At the DFT (r2SCAN) level, Cu6Sr2P5 in No. 139 shows a CIELAB lightness L* of 71, an a* value of -4, a CIELAB yellow-blue coordinate b* of 1 and a C* of 4. At the DFT (r2SCAN) level, ZnPdRuSc in No. 47 shows a CIELAB lightness L* of 78, an a* value of -1, a CIELAB yellow-blue coordinate b* of 2 and a C* of 2. At the r²SCAN+rVV10 level, Y3Te2Se in No. 139 shows a CIELAB lightness L* of 66, an a* value of 18, a CIELAB yellow-blue coordinate b* of 35 and a C* of 40. According to DFT (r2SCAN), GaSr in No. 2 has a CIELAB lightness L* of 78, an a* value of -2, a CIELAB yellow-blue coordinate b* of 3 and a C* of 4. According to DFT (r2SCAN), RhRuCa2Si2 in No. 115 has a CIELAB lightness L* of 73, an a* value of 2, a CIELAB yellow-blue coordinate b* of 7 and a C* of 7. At the DFT (r2SCAN) level, Sc3SnB in Pm-3m shows a CIELAB lightness L* of 74, an a* value of 1, a CIELAB yellow-blue coordinate b* of -4 and a C* of 4. At the DFT (r2SCAN) level, AlZn2Ag9 in No. 123 shows a CIELAB lightness L* of 91, an a* value of -2, a CIELAB yellow-blue coordinate b* of 4 and a C* of 4. At the DFT (r2SCAN) level, theta-Al2Cu in No. 140 shows a CIELAB lightness L* of 88, an a* value of -2, a CIELAB yellow-blue coordinate b* of -3 and a C* of 4. According to DFT (r2SCAN), NbTaSi2As2 in No. 99 has a CIELAB lightness L* of 75, an a* value of 1, a CIELAB yellow-blue coordinate b* of -4 and a C* of 5. At the DFT (r2SCAN) level, Fe6ScSi6 in No. 191 shows a CIELAB lightness L* of 76, an a* value of -1, a CIELAB yellow-blue coordinate b* of 5 and a C* of 5. At the DFT (r2SCAN) level, In2Au3Pt in No. 12 shows a CIELAB lightness L* of 88, an a* value of 2, a CIELAB yellow-blue coordinate b* of 8 and a C* of 8. At the DFT (r2SCAN) level, Ga4Pd2Zr3 in No. 12 shows a CIELAB lightness L* of 76, an a* value of 0.00, a CIELAB yellow-blue coordinate b* of 2 and a C* of 2. At the DFT (r2SCAN) level, Pd4BaSi4 in No. 87 shows a CIELAB lightness L* of 76, an a* value of -1, a CIELAB yellow-blue coordinate b* of -3 and a C* of 3. According to DFT (r2SCAN), CoMn3 in No. 123 has a CIELAB lightness L* of 76, an a* value of 1, a CIELAB yellow-blue coordinate b* of -3 and a C* of 3. At the DFT (r2SCAN) level, Y2Au6Zn in P-3m1 shows a CIELAB lightness L* of 88, an a* value of -3, a CIELAB yellow-blue coordinate b* of 8 and a C* of 9. At the DFT (r2SCAN) level, AgZnAl in P3m1 shows a CIELAB lightness L* of 91, an a* value of 1, a CIELAB yellow-blue coordinate b* of -1 and a C* of 1. At the DFT (r2SCAN) level, AlPtPdMg in No. 216 shows a CIELAB lightness L* of 82, an a* value of 1, a CIELAB yellow-blue coordinate b* of 27 and a C* of 27. At the DFT (r2SCAN) level, L10 ZnPt shows a CIELAB lightness L* of 80, an a* value of 0.00, a CIELAB yellow-blue coordinate b* of 5 and a C* of 5. At the DFT (r2SCAN) level, NiZr5 in No. 123 shows a CIELAB lightness L* of 81, an a* value of 0.00, a CIELAB yellow-blue coordinate b* of 4 and a C* of 4. According to DFT (r2SCAN), Ru3CoSr2Si4 in No. 115 has a CIELAB lightness L* of 70, an a* value of -3, a CIELAB yellow-blue coordinate b* of 1 and a C* of 3. According to DFT (r2SCAN), GaNiNb in No. 194 has a CIELAB lightness L* of 78, an a* value of 3, a CIELAB yellow-blue coordinate b* of 1 and a C* of 3. At the DFT (r2SCAN) level, Sn2Ga3CoSc3 in No. 189 shows a CIELAB lightness L* of 76, an a* value of 0.00, a CIELAB yellow-blue coordinate b* of -3 and a C* of 3. At the DFT (r2SCAN) level, SrAu10Bi in Pmmm shows a CIELAB lightness L* of 81, an a* value of 2, a CIELAB yellow-blue coordinate b* of 10 and a C* of 10. According to DFT (r2SCAN), MgRhGe2 in Cmcm has a CIELAB lightness L* of 78, an a* value of 0.00, a CIELAB yellow-blue coordinate b* of 3 and a C* of 3.